Simulation summary

| Crystal | Symmetry | Functional | Remark | Result | observed |
|---|---|---|---|---|---|
| YTi2Rh4Al | R-3m | DFT (r2SCAN) | - | E_above_hull 92 meV atom⁻¹; E_coh 5.72 eV atom⁻¹; DOS at the Fermi level 1.08 per eV per atom; Sommerfeld constant without mass enhancement 20.32 mJ/(mol K²); crystallographic density Dx 8.07 g/cm^3 | - |
| LaZn2GaGe | Imm2 | DFT (r2SCAN) | - | E_above_hull 48 meV atom⁻¹; E_coh 3.25 eV atom⁻¹; DOS at the Fermi level 0.22 per eV per atom; Sommerfeld constant without mass enhancement 2.55 mJ/(mol K²); crystallographic density Dx 6.98 g/cm^3 | - |
| monoclinic intermetallic V3MnIr6 | #11 | DFT (r2SCAN) | - | E_above_hull 46 meV atom⁻¹; E_coh 6.51 eV atom⁻¹; DOS at the Fermi level 0.58 per eV per atom; Sommerfeld constant without mass enhancement 13.7 mJ/(mol K²); crystallographic density Dx 16.42 g/cm^3; formation energy per atom including spin-orbit coupling -0.512 eV atom⁻¹ | - |
| monoclinic intermetallic La2CoSn2 | #12 | DFT (r2SCAN) | - | E_above_hull 123 meV atom⁻¹; E_coh 4.43 eV atom⁻¹; DOS at the Fermi level 0.32 per eV per atom; Sommerfeld constant without mass enhancement 3.80 mJ/(mol K²); crystallographic density Dx 6.94 g/cm^3; formation energy per atom including spin-orbit coupling -0.616 eV atom⁻¹ | - |
| monoclinic intermetallic Ca2CuGa | #11 | DFT (r2SCAN) | - | E_above_hull 31 meV atom⁻¹; E_coh 3.03 eV atom⁻¹; DOS at the Fermi level 0.50 per eV per atom; Sommerfeld constant without mass enhancement 4.68 mJ/(mol K²); crystallographic density Dx 3.52 g/cm^3 | - |
| orthorhombic intermetallic ErIrGa | #62 | DFT (r2SCAN) | 4f levels left out | E_above_hull 0.0 meV atom⁻¹; DOS at the Fermi level 0.50 per eV per atom; Sommerfeld constant without mass enhancement 3.51 mJ/(mol K²); crystallographic density Dx 12.87 g/cm^3; formation energy per atom including spin-orbit coupling -0.997 eV atom⁻¹ | - |
| triclinic intermetallic Sc2Fe | #2 | DFT (r2SCAN) | - | E_above_hull 108 meV atom⁻¹; E_coh 4.21 eV atom⁻¹; DOS at the Fermi level 0.64 per eV per atom; Sommerfeld constant without mass enhancement 4.53 mJ/(mol K²); crystallographic density Dx 4.07 g/cm^3 | - |
| monoclinic TlVAsO6 | #5 | DFT (r2SCAN) | - | E_above_hull 83 meV atom⁻¹; E_coh 4.58 eV atom⁻¹; DOS at the Fermi level 0.02 per eV per atom; Sommerfeld constant without mass enhancement 0.45 mJ/(mol K²); crystallographic density Dx 6.96 g/cm^3; formation energy per atom including spin-orbit coupling -1.603 eV atom⁻¹ | - |
| hexagonal intermetallic CaMg3Ni2 | #191 | DFT (r2SCAN) | - | E_above_hull 104 meV atom⁻¹; E_coh 2.80 eV atom⁻¹; DOS at the Fermi level 0.58 per eV per atom; Sommerfeld constant without mass enhancement 8.16 mJ/(mol K²); crystallographic density Dx 3.30 g/cm^3 | - |
| tetragonal intermetallic CuAl2 | #141 | DFT (r2SCAN) | - | E_above_hull 120 meV atom⁻¹; E_coh 3.78 eV atom⁻¹; DOS at the Fermi level 0.30 per eV per atom; Sommerfeld constant without mass enhancement 2.16 mJ/(mol K²); crystallographic density Dx 4.39 g/cm^3 | CuAl2 (θ, I4/mcm): density = 4.36 g/cm³ |
| orthorhombic Mo3CoB3 (molybdenum cobalt boride) | #63 | DFT (r2SCAN) | - | E_above_hull 0.0 meV atom⁻¹; E_coh 6.23 eV atom⁻¹; DOS at the Fermi level 0.46 per eV per atom; Sommerfeld constant without mass enhancement 7.56 mJ/(mol K²); crystallographic density Dx 8.84 g/cm^3 | - |
| Fe2Ni2Ir5 | C2/m | DFT (r2SCAN) | - | E_above_hull 82 meV atom⁻¹; E_coh 6.06 eV atom⁻¹; DOS at the Fermi level 0.87 per eV per atom; Sommerfeld constant without mass enhancement 18.45 mJ/(mol K²); crystallographic density Dx 16.7 g/cm^3; formation energy per atom including spin-orbit coupling -0.036 eV atom⁻¹ | - |